Computed values

HSEsol gives CsOs$_{2}$O$_{6}$ (space group Fd-3m) a volume of the conventional unit cell of 1021 Å³ and a number of atoms in the cell of 72.
PET-OMAD-S (machine-learned potential) gives SiO2 (space group C2) a volume of the conventional unit cell of 414.2 Å³ and a number of formula units Z of 8.